First-principles data

DFT (r2SCAN) gives MgZr4O9 in C2/m a m*h,∥c of 5.7 m0 and a mh* (∥ b) of 8.7 m0. r2SCAN+rVV10 gives InCsBrCl in R3m an effective hole mass parallel to the ab plane of 4.8 m0. r2SCAN+rVV10 gives BaLa2MnSe5 in I4/mcm an effective hole mass parallel to the ab plane of 1.8 m0 and a m*h,∥c of 1.4 m0. r2SCAN+rVV10 predicts that Rb2SCl4 in I4/mmm has an effective hole mass parallel to the ab plane of 9.7 m0. r2SCAN+rVV10 predicts that NaK5Br6 in C2/m has a hole effective mass at 2° from [101] of 2.9 m0, a mh* (∥ b) of 3.2 m0 and a hole effective mass at 2° from [10−1] of 3.2 m0. DFT (r2SCAN) predicts that orthorhombic strontium dihydride has a mh* (∥ b) of 1.4 m0, a m*h,∥c of 4.1 m0 and an a-axis hole effective mass of 6.2 m0. DFT (r2SCAN) predicts that Al4InCuSe8 in C2 has a hole effective mass at 21° from the a* axis of 3.5 m0, a hole mass 21° off the c-axis of 6.0 m0 and a mh* (∥ b) of 6.2 m0. DFT (r2SCAN) predicts that NbPbRbO4 in P2_1/m has a hole effective mass at 7° from the a axis of 1.6 m0, a hole effective mass mh* at 7° from the (001) normal of 8.8 m0 and a mh* (∥ b) of 8.8 m0. r2SCAN+U gives NiP2O7 in P-1 a hole effective mass at 2° from [011] of 4.3 m0, a hole effective mass at 3° from the a* axis of 9.7 m0 and a hole effective mass at 7° from [01−1] of 30 m0. r2SCAN+rVV10 predicts that RbKNpBr6 in P-31c has a m*h,∥c of 4.1 m0. r2SCAN+rVV10 predicts that CaSeHI in P6_3mc has an effective hole mass parallel to the ab plane of 1.3 m0 and a m*h,∥c of 2.6 m0. r2SCAN+rVV10 gives Ti4OS8Cl6 in C2/c a hole effective mass at 15° from the a* axis of 3.5 m0 and a hole mass 15° off the c-axis of 18 m0. r2SCAN+rVV10 gives TaHg3Se2F6 in C2/m a mh* (∥ b) of 1.2 m0, a hole effective mass at 3° from the a* axis of 1.8 m0 and a hole mass 3° off the c-axis of 4.3 m0. r2SCAN+rVV10 gives C24H20AsI in I-4 an effective hole mass parallel to the ab plane of 22 m0. r2SCAN+rVV10 predicts that GaYRb2Cl6 in R-3 has an effective hole mass parallel to the ab plane of 1.1 m0 and a m*h,∥c of 1.4 m0. r2SCAN+U+rVV10 predicts that manganese(IV) oxide in R-3m has an effective hole mass parallel to the ab plane of 3.4 m0 and a m*h,∥c of 22 m0.